## huntite-type yttrium aluminum borate
r2SCAN, Reuss's bound at 300 K results
Reuss bulk modulus at 300 K by r2SCAN: 189 GPa

## Na12BeTe3F8 (space group #217)
r2SCAN, Reuss's bound at 300 K results
Reuss bulk modulus at 300 K by r2SCAN: 32.3 GPa

## Pa2MoOs3Al8 (space group #63)
r2SCAN, Reuss's bound at 300 K results
Reuss bulk modulus at 300 K by r2SCAN: 155.4 GPa